Calculated properties

When an isolated sheet of PbZnSeTe (parallel-stacked bilayer, Se on top of Zn) is calculated with DFT (LDA), the binding energy per unit area between the two layers is 0.195 J m⁻².